When tetragonal Ta2AuAl [P4/mmm] is calculated with HSEsol, the bulk modulus is 198 GPa.
We ran r2SCAN on MgCo6Zn6 [Immm] and found that its n(Co 3d) per atom summed over filled states is 7.9, its occupied Co 3d band centre relative to EF is -2.41 eV, its n(Zn 3d) per atom summed over filled states is 10 and its occupied Zn 3d band centre relative to EF is -7.44 eV.
We ran r2SCAN on tetragonal Sc2CuAuC [P4/mmm] and found that its imaginary part of the interband dielectric function at 0.5 eV is 27, its imaginary part of the interband dielectric function at 0.75 eV is 15, its imaginary part of the interband dielectric function at 1 eV is 12, its imaginary part of the interband dielectric function at 1.25 eV is 13, its imaginary part of the interband dielectric function at 1.5 eV is 13 and its imaginary part of the interband dielectric function at 2 eV is 14.
We ran r2SCAN on rhombohedral VMo2N3 [R32] and found that its c-axis resistivity–mean free path product is 5.986 10⁻¹⁶ Ω m².
We ran r²SCAN+rVV10 on Zr5Al3C(10-10) (P63/mcm) on top of Bi2Al4O9(100) (Pbam) and found that its shortest film–substrate distance is 1.80 Å and its interface dipole Δ is 2.47 eV.
We ran rVV10 on triclinic C18H16N2O4 [P-1] and found that its formation enthalpy is -0.28 eV atom⁻¹.
When Cmcm TiSi2(010) on Pnnm In4Se3(100), fit 2 is calculated with r²SCAN+rVV10, the shortest film–substrate distance is 2.56 Å and the interface dipole Δ is -1.34 eV.
We ran r²SCAN + spin-orbit coupling on electron carriers in orthorhombic BaSr2As4 [Fdd2] (remark: The undoped crystal's own electrons and holes change the coefficient by 10 μV/K or more up to 10¹⁹ per cm³ at 900 K, and the second set's often at heavier doping and lower temperature too. Those values hang on the gap, and on giving electrons and holes the same relaxation time. r2SCAN usually makes a gap too narrow. HSE06 gives these bands a gap of 1.11 eV) and found that its maximum PF/τ at room temperature with a Seebeck coefficient of at least 100 μV/K in magnitude is 4.6 ×10¹⁰ W/(m K² s) and its maximum PF/τ at 600 K with a Seebeck coefficient of at least 100 μV/K in magnitude is 16 ×10¹⁰ W/(m K² s).
We ran r²SCAN+U+rVV10 on CdCoBr4 [C2221] and found that its energy above the convex hull is 82 meV/atom and its ρ_calc is 4.46 g/cc.
When CdCN2 [R-3m] is calculated with r²SCAN+rVV10, the theoretical bandgap energy is 2.75 eV.
We ran r²SCAN+rVV10 on AuSnTe3 [P-1] and found that its real part of the dielectric constant at a wavelength of 633 nm is 9.8 and its optical dielectric constant (imaginary part, 633 nm) is 13.
We ran r²SCAN + spin-orbit coupling on AgAlSiO4 [I-4] and found that its spin-orbit-induced spin splitting in the valence band is 55 meV and its magnitude of the conduction-band spin splitting is 0.00 meV.
When 2H-moly disulfide (at 600 K) is calculated with r²SCAN+rVV10, the lattice contribution to the thermal conductivity is 32 W/(m K), the lattice contribution to thermal conductivity in the isotopically pure limit is 35 W/(m K), the lattice thermal conductivity at a grain size of 100 nm is 19 W/(m K), the lattice contribution to the thermal diffusivity is 15 mm²/s, the isochoric heat capacity per unit volume is 2.17 MJ/(m³ K) and the heat-capacity-weighted anharmonic linewidth (% of frequency) is 0.48.
When orthorhombic CsBaVF6 [Imma] is calculated with r²SCAN+U, the magnetization M is 0.00 μB/atom.
We ran r²SCAN shifted to the HSE06 gap on hexagonal RbGa3(SeO3)2F6 [P63mc] and found that its direct absorption edge (α = 1 μm⁻¹) is 7.03 eV, its theoretical onset–gap separation (E_onset − E_gap) is 0.07 eV, its direct absorption edge (α = 10 μm⁻¹) is 7.10 eV, its α at 589 nm (direct transitions only) is 0.00 per μm and its theoretical maximum power conversion efficiency of a 0.5 μm thick solar cell from direct absorption is 0.0 %.
When the point defect La_Sr in antiferrodistortive strontium titanium trioxide is calculated with HSE06 (remark: sensitive to the host's soft mode; the perfect host can distort, which the reference lacks), the μ_spin(q = +1) is 0 Bohr magnetons.
When the point defect V_B^{0} in orthorhombic NbPtB [Cmcm] (30-atom cell, from the pure elements) is calculated with HSE06 (remark: doubtful: it includes the strain energy of another functional's geometry), the defect formation energy is 2.79 eV.
When Ba3GdRu2O9 [P63/mmc] is calculated with r²SCAN shifted to the HSE06 gap, the long-wavelength refractive index is 2.44, the optical dielectric constant is 5.93, the refractive index at 589 nm is 2.56, the long-wavelength birefringence is 0.332, the birefringence Δn at 589 nm is 0.784 and the direct absorption edge (α = 1 μm⁻¹) is 1.60 eV.
When electron carriers in tetragonal Ag2InGaSe4 [I-4] is calculated with r²SCAN + spin-orbit coupling (remark: The undoped crystal's own electrons and holes change the coefficient by 10 μV/K or more up to 10¹⁸ per cm³ at 900 K, and the second set's often at heavier doping and lower temperature too. Those values hang on the gap, and on giving electrons and holes the same relaxation time. r2SCAN usually makes a gap too narrow. HSE06 gives these bands a gap of 1.15 eV), the maximum power factor divided by relaxation time at room temperature is 1.1 ×10¹⁰ W/(m K² s), the maximum power factor divided by relaxation time at 600 K is 3.1 ×10¹⁰ W/(m K² s) and the maximum power factor divided by relaxation time at 900 K is 5.6 ×10¹⁰ W/(m K² s).
We ran PBEsol+SOC on tetragonal Mn4Ru2Al3Ga3 [I4/mmm] and found that its magnetization M is 0.88 μB/atom.
We ran r²SCAN+rVV10 with HSE06 band edges on AlSb(110) (F-43m) with a MoO3(100) (Pnma) overlayer and found that its VBM of MoO3 relative to AlSb is -2.09 eV and its CBM of MoO3 relative to AlSb is -0.44 eV.
When trigonal GaSiO3 [P-31m] (+2.25% shear strain between [0001] and [11-20]) is calculated with DSH, the theoretical bandgap energy is 6.98 eV.
When RbLiCaI4 [P21/m] is calculated with r²SCAN+rVV10, the Li NQCC (absolute value) is 0.022 MHz, the frequency of the uppermost Li NQR line is 0.012 MHz, the Ca-site Vzz is -1.85 ×10²¹ V/m², the ηQ(Ca) is 0.87, the Ca NQCC (absolute value) is 1.82 MHz and the frequency of the uppermost Ca NQR line is 0.359 MHz.
We ran r2SCAN on orthorhombic MnRu3 [Imm2] and found that its Mn-site Vzz is 1.99 ×10²¹ V/m², its ηQ(Mn) is 0.73, its Mn NQCC (absolute value) is 15.8 MHz and its frequency of the uppermost Mn NQR line is 4.38 MHz.